Computed values

According to r2SCAN, ordered YSi0.5Ge0.5 [No. 12] (superlattice period 2 + 2) has an atomic volume of 22.2 Å³/atom.
According to r2SCAN+rVV10, the (001) facet of SnPbK2Br2Cl4 [No. 11] has a valence band maximum below the vacuum level of 6.42 eV.
At the LDA level, ordered Rb0.5K1.5Se [No. 115] shows a heat of formation of -1.23 eV per atom.
According to r2SCAN, MgBi2S4 [No. 12] has a formation energy relative to the convex hull of 0.0 meV atom⁻¹, an atomisation energy per atom of 3.37 eV per atom, a crystallographic density D_x of 5.55 g/cm^3 and a ΔH_f (incl. SOC) of -0.700 eV per atom.
At the HSE06 level, ilmenite FeTiO3 [R-3] (on the r2SCAN+U structure) shows a theoretical E_g (direct) of 2.57 eV.
At the r2SCAN+U+rVV10 level, HgWCl6 [C2/m] shows a formation energy relative to the convex hull of 93 meV atom⁻¹ and a crystallographic density D_x of 4.72 g/cm^3.
At the r2SCAN+rVV10 level, ZrSc2Cs3Te6 [No. 12] shows a minimum zirconium–tellurium bond distance d_min of 2.95 Å, a minimum scandium–tellurium bond distance d_min of 2.96 Å and a minimum cesium–tellurium bond distance d_min of 3.72 Å.
According to r2SCAN, ZrTiGe [P-62m] has a magnitude of C_Q(Ti) of 10.7 MHz and a Ti NQR frequency ν_NQR (highest line) of 2.16 MHz.
According to r2SCAN+rVV10, AgLaSrSe3 [No. 62] has a b-axis hole mass m_h,b of 0.40 mₑ, a m_h* along a of 3.9 mₑ and a hole effective mass along c of 4.2 mₑ.
At the LDA level, Cu2NiCo3 [No. 38] (remark: doubtful: it includes the strain energy of another functional's geometry) shows a heat of formation of 0.13 eV per atom.
According to r2SCAN, AlBe2LiS4 [No. 31] has an atomic volume of 16.9 Å³/atom.
According to r2SCAN, IrBaB [No. 64] has a ρλ along the worst axis of 51.1 ×10⁻¹⁶ Ω m².
At the r2SCAN level, RhY2As [No. 38] shows an ε_1 at 633 nm of 6.7 and an imaginary dielectric function ε_2(633 nm) of 16.
According to PBEsol, ScCaGe2 [No. 38] has a heat of formation of -0.72 eV per atom.
According to r2SCAN+rVV10, SnS2C2N2 [No. 2] (remark: without LO-TO splitting) has a highest phonon wavenumber at q = 0 (without LO–TO splitting) of 2146 cm⁻¹.
At the PET-MAD-S 1.6 (machine-learned potential) level, L12 Al3Ti (ε_biax = -0.5% in the (001) plane) shows an atomic volume of 15.4 Å³/atom.
According to r2SCAN+rVV10, trigonal SiO2(01-11)/orthorhombic CaNb2O4(011) has a shortest interfacial contact distance of 1.63 Å.
According to r2SCAN, Ga3Au4CuBa2 [No. 115] has an ε_1 at 633 nm of -9.0 and an imaginary dielectric function ε_2(633 nm) of 19.
According to r2SCAN, GeS2 [No. 33] has a crystallographic density D_x of 3.158 g/cm^3, a mean nearest-neighbor separation of 2.220 Å, an a of 6.062 Å, a lattice constant b of 7.956 Å, a unit cell dimension c of 5.965 Å and an avg. NN distance at the Ge site (4 neighbors) of 2.229 Å. Experimentally, GeS2 (orthorhombic, Fdd2) has a density of 2.94 g/cm³ (single crystal).
According to HSE06, Ge substituting for P in β-ZnP2 [No. 14] (site multiplicity 4, Wyckoff letter e, coordinates 0.08 0.74 0.89) has a (+/0) CTL above the VBM of 0.36 eV, a (+/0) CTL below the CBM of 1.07 eV, a (0/-) CTL above the VBM of 0.95 eV and a (0/-) CTL below the CBM of 0.48 eV.
According to PBEsol, Al2PdSe4 [No. 111] (remark: without LO-TO splitting) has a highest phonon wavenumber at q = 0 (without LO–TO splitting) of 393 cm⁻¹.
At the r2SCAN level, a 2D sheet of ZrS2 (cell parameters taken from SnS2) shows a conduction-band effective mass of 0.51 mₑ.
According to r2SCAN, NiMg5Nd [No. 63] has a N(E_F) of 0.40 per eV per atom.
At the r2SCAN level, Sm2CoGe2 [C2/m] shows a stiffness matrix element C11 of 127 GPa, a stiffness matrix element C12 of 60.1 GPa, a stiffness matrix element C13 of 38.3 GPa, a stiffness matrix element C22 of 172 GPa, a stiffness matrix element C23 of 47.7 GPa and a stiffness matrix element C33 of 161 GPa.